| Compound | Symmetry | Theory | Result |
|---|---|---|---|
| tetragonal MgIn2SiO6 | I4/m, #87 | GGA-PBEsol | cell volume V (20 atoms) 201.4 Å³; volume per atom 10.07 Å³ |
| trigonal ZrMo2Se8 | P-3m1, #164 | r2SCAN+D3(BJ) | cell volume V (11 atoms) 313.6 Å³ |
| rhombohedral Mg2Zn3S5 | R3m, #160 | GGA-PBEsol | cell volume V (hexagonal axes) 614.9 Å³; number of formula units Z 3 |
| cubic CuSe (copper(II) selenide) | F-43m, #216 | r²SCAN | cell volume V 161.0 Å³; number of formula units Z 4 |